DFT results

MnPd4Al3 [R-3m]
functional: r²SCAN
unscreened plasma energy of the conduction electrons: 6.48 eV
smallest eigenvalue of the unscreened plasma frequency tensor: 5.50 eV
lowest plasmon energy ħω_pl: 17.20 eV
−ε1/ε2 at 633 nm: 0.79
absorptance averaged over the solar spectrum in the opaque limit: 31 %
luminous transmittance of a 10 nm thick film: 46 %